{"formula": "tetragonal Cd2TeSe", "sg": "P-4m2, No. 115", "xc": "r2SCAN+rVV10", "cell volume (4 atoms) [Å³]": 125.6}
{"formula": "hexagonal AlNi", "sg": "P-6m2, No. 187", "xc": "GGA-PBEsol", "unit cell volume [Å³]": 24.37, "number of atoms in the cell": 2, "volume per atom [Å³]": 12.19}
{"formula": "orthorhombic SnSr2SeS3", "sg": "Ama2, No. 40", "xc": "r2SCAN+rVV10", "unit-cell volume (Z = 4) [Å³]": 780.1}
{"formula": "Ni5In4Sn3", "sg": "I4mm", "xc": "GGA-PBE", "volume of the conventional unit cell [Å³]": 440.2, "number of atoms in the cell": 24}
{"formula": "cubic AlCu", "sg": "Fd-3m, No. 227", "xc": "revPBE", "volume of the unit cell (16 atoms) [Å³]": 229.2, "volume per atom [Å³]": 14.33}
{"formula": "NaCdFeF6", "sg": "P321", "xc": "PBE+U", "unit cell volume (27 atoms) [Å³]": 383.7}
{"formula": "vacancy-ordered double perovskite Rb2HfCl6", "sg": "Fm-3m", "xc": "HSE", "conventional cell volume [Å³]": 1114, "number of atoms in the cell": 36}
{"formula": "rhombohedral AgTePSe", "sg": "R3m, No. 160", "xc": "GGA-PBEsol", "volume of the conventional unit cell (hexagonal axes) [Å³]": 321.4, "number of formula units Z": 3}